Calculated properties

When ScY₃S₆ (R3̄) (T/K = 600) is calculated with r2SCAN meta-GGA, the lattice thermal conductivity κL in the a direction is 2.7 W/(m K), the κL,b is 2.7 W/(m K) and the lattice thermal conductivity along the c axis is 2.3 W/(m K). We ran r2SCAN meta-GGA on tetragonal PdO (T/K = 300) and found that its lattice heat conductivity is 83 W/(m K), its lattice thermal conductivity without isotope scattering is 99 W/(m K), its κph with boundary scattering for 100 nm grains is 37 W/(m K), its lattice thermal diffusivity is 32 mm²/s, its isochoric volumetric heat capacity is 2.55 MJ/(m³ K) and its specific-heat-weighted anharmonic phonon linewidth in percent of frequency is 0.32. We ran r2SCAN meta-GGA on ordered Ga₀.₅Al₀.₅BO₃ (R3̄) (T/K = 300) and found that its lattice heat conductivity is 21 W/(m K), its lattice thermal conductivity without isotope scattering is 21 W/(m K), its κph with boundary scattering for 100 nm grains is 13 W/(m K), its lattice thermal diffusivity is 7.2 mm²/s, its isochoric volumetric heat capacity is 2.92 MJ/(m³ K) and its specific-heat-weighted anharmonic phonon linewidth in percent of frequency is 0.81. We ran r2SCAN+rVV10 on ordered Mg₀.₅Hg₀.₅Se (P1) (T/K = 300) and found that its lattice thermal conductivity κL in the a direction is 1.1 W/(m K), its κL,b is 0.48 W/(m K) and its lattice thermal conductivity along the c axis is 0.55 W/(m K).